Simulation summary

Formula & Symmetry & Theory & Cell volume per atom [A^3/atom] \\
\hline
AlGa4P4Sb & R3m, rhombohedral & DFT-PBEsol & 21.7 \\